When SrN2 (No. 139) is calculated with vdW-DF-C09, the cell volume is 88.38 Å³ and the number of formula units Z is 2.

When AlHf4N4 (I4/m) is calculated with MACE-MPA-0 (machine-learned potential), the cell volume (18 atoms) is 221.8 Å³.